First-principles data

Compound & Space group & Functional & Result \\
\hline
rock-salt CaS & Fm-3m & revPBE & cell volume (8 atoms) 191.9 Å³ \\
AlY3N & No. 221 & DFT-PBEsol & cell volume (Z = 1) 105.5 Å³ \\
manganese telluride & No. 36 & vdW-DF-C09 & cell volume 236.0 Å³; number of atoms in the cell 8 \\
Ga6PSb5 & No. 5 & PET-OMat-S (machine-learned potential) & cell volume (24 atoms) 678.8 Å³ \\
GaLiC & No. 216 & PET-OMat-S+D3(BJ) (machine-learned potential) & cell volume 119.1 Å³; number of formula units Z 4 \\
Ir2CaP2 & No. 154 & DFT-r2SCAN & cell volume (15 atoms) 267.3 Å³ \\
ScYO2 & No. 166 & GAM & cell volume (hexagonal axes) 205.2 Å³; number of formula units Z 3 \\
ruarsite (RuAsS) & P21/c & DFT-r2SCAN & cell volume 195.0 Å³; number of atoms in the cell 12; volume per atom 16.25 Å³ \\